DFT results

Compound, Space group, System, Theory, Total energy with respect to the P-4m2-ordered phase [meV atom⁻¹]
CdHgSeTe, Pmm2, Pmm2 atomic arrangement with 67% mixed pairs, Stillinger-Weber (force field), -1.566